r2SCAN meta-GGA run on Rh6Ga5 (No. 71) finished: avg. Bader vol. (Rh) = 17.0 Å³, avg. Bader vol. (Ga) = 10.7 Å³